r²SCAN+U run on Na3LiNp2O6 (C2/m) finished: nearest neighbours (Np–O) = 2.25 Å, nearest neighbours (Li–O) = 2.39 Å, nearest neighbours (Na–O) = 2.41 Å
DFT (r2SCAN) run on Al3Nb12Ta (Pmmm) finished: nearest neighbours (Nb–Nb) = 2.50 Å, nearest neighbours (Nb–Al) = 2.88 Å, nearest neighbours (Ta–Nb) = 2.91 Å
r²SCAN+U+rVV10 run on PdCuCs2Cl6 (I4/mmm) finished: nearest neighbours (Cu–Cl) = 2.27 Å, nearest neighbours (Pd–Cl) = 2.38 Å, nearest neighbours (Cs–Cl) = 3.52 Å
r²SCAN+U run on MnCsP4O12 (P21) finished: nearest neighbours (P–O) = 1.46 Å, nearest neighbours (Mn–O) = 1.91 Å, nearest neighbours (Cs–O) = 2.94 Å